## Hg$_{3}$Se$_{2}$Cl$_{2}$ (I2$_{1}$3)
derived from G₀W₀@HSE06 results
one-shot GW bandgap correction ΔE$_{g}$ on top of HSE06: 0.63 eV

## ordered Mg$_{0.25}$Zn$_{0.75}$Te (I-42m)
derived from G₀W₀@HSE06 results
one-shot GW bandgap correction ΔE$_{g}$ on top of HSE06: 0.54 eV

## AgBiF$_{4}$ (I4$_{1}$/amd)
derived from G₀W₀@HSE06 results
one-shot GW bandgap correction ΔE$_{g}$ on top of HSE06: 1.69 eV

## SrMo$_{2}$TeO$_{9}$ (P2$_{1}$)
derived from G₀W₀@HSE06 results
one-shot GW bandgap correction ΔE$_{g}$ on top of HSE06: 1.09 eV